Simulation summary

MgGaF5 in C222_1, magnesium vacancy, in the growth limit that most favours this defect by r²SCAN with HSE06 band edges -> formation energy at the VBM for charge state 0 4.38 eV, formation energy at the VBM for charge state -2 9.51 eV
ordered GaAs0.75P0.25 in P-43m, native phosphorus interstitial, in the growth limit that most favours this defect by r²SCAN with HSE06 band edges -> formation energy at the VBM for charge state +2 3.38 eV, formation energy at the VBM for charge state +1 2.88 eV, formation energy at the VBM for charge state 0 3.44 eV, formation energy at the VBM for charge state -1 4.28 eV
CaPdP2O7 in Imma, substitutional cobalt impurity at the palladium site, in the growth limit that most favours this defect by r²SCAN with HSE06 band edges (remark: further charges may be stable) -> formation energy at the VBM for charge state 0 0.33 eV, formation energy at the VBM for charge state -1 3.19 eV
spinel ZnAl2S4, aluminum vacancy, in the growth limit that most favours this defect by r²SCAN with HSE06 band edges (remark: further charges may be stable) -> formation energy at the VBM for charge state +3 1.04 eV, formation energy at the VBM for charge state +2 1.23 eV, formation energy at the VBM for charge state +1 1.90 eV, formation energy at the VBM for charge state 0 3.63 eV, formation energy at the VBM for charge state -1 4.65 eV, formation energy at the VBM for charge state -2 6.22 eV
GeSb2Te4 in R3m, interstitial hydrogen, in the growth limit that most favours this defect by r²SCAN+rVV10 with HSE06 band edges (remark: further charges may be stable) -> formation energy at the VBM for charge state +1 1.67 eV, formation energy at the VBM for charge state -1 1.77 eV
ordered Sb2Se1.5S1.5 in Pmc2_1, sulfur on the selenium site, Wyck. 2a, frac. coords. 0 0.38 0.53, most defect-favoring growth limit by r²SCAN+rVV10 with HSE06 band edges (remark: further charges may be stable) -> formation energy at the VBM for charge state 0 0.01 eV, formation energy at the VBM for charge state -2 2.65 eV
MgSn(BO3)2 in R-3, Li on Mg's site, in the growth that favours it most by r²SCAN with HSE06 band edges (remark: further charges may be stable) -> formation energy at the VBM for charge state 0 2.19 eV, formation energy at the VBM for charge state -1 3.66 eV
Ga2SbP in I-42d, O on P's site, in the growth that favours it most by r²SCAN with HSE06 band edges -> formation energy at the VBM for charge state +1 1.50 eV, formation energy at the VBM for charge state 0 2.40 eV, formation energy at the VBM for charge state -1 2.77 eV, formation energy at the VBM for charge state -2 4.68 eV, formation energy at the VBM for charge state -3 6.25 eV
wurtzite InN in P63mc, interstitial In, in equilibrium with the phases into which the crystal would decompose by r²SCAN with HSE06 band edges (remark: further charges may be stable) -> formation energy at the VBM for charge state +1 2.12 eV, formation energy at the VBM for charge state 0 2.79 eV
Nb2NiRuSn2 in I-42d, Sb on Sn's site, in the growth that favours it most by r²SCAN with HSE06 band edges (remark: further charges may be stable) -> formation energy at the VBM for charge state +1 -0.47 eV, formation energy at the VBM for charge state 0 0.10 eV
Ba3Sb2O in Pbam, antimony vacancy, 4h site at (0.11, 0.98, 0.5), under the most favorable growth conditions for the defect by r²SCAN+rVV10 with HSE06 band edges (remark: further charges may be stable) -> formation energy at the VBM for charge state +1 0.49 eV
sillenite Bi12TiO20, interstitial hydrogen, in the growth limit that most favours this defect by r²SCAN with HSE06 band edges -> formation energy at the VBM for charge state +1 -1.56 eV, formation energy at the VBM for charge state -1 4.15 eV
Li5AlO4 in Pbca, substitutional fluorine impurity at the oxygen site, 8c site (0.23, 0.24, 0.75), most favorable growth conditions for this defect by r²SCAN with HSE06 band edges -> formation energy at the VBM for charge state +1 -3.30 eV, formation energy at the VBM for charge state 0 2.34 eV, formation energy at the VBM for charge state -1 8.03 eV
BaCuSi2P3 in P21/m, N on P's site, site 4f at 0.38 0.55 0.25, in the growth that favours it most by r²SCAN with HSE06 band edges -> formation energy at the VBM for charge state 0 1.93 eV
lonsdaleite Ge, interstitial hydrogen, in the growth limit that most favours this defect by r²SCAN with HSE06 band edges (remark: further charges may be stable) -> formation energy at the VBM for charge state +1 2.17 eV, formation energy at the VBM for charge state -1 2.33 eV
Al2TeSe2 in I4_1md, substitutional silicon impurity at the aluminum site, in the growth limit that most favours this defect by r²SCAN+rVV10 with HSE06 band edges (remark: further charges may be stable) -> formation energy at the VBM for charge state +1 -0.49 eV, formation energy at the VBM for charge state 0 1.52 eV, formation energy at the VBM for charge state -1 3.37 eV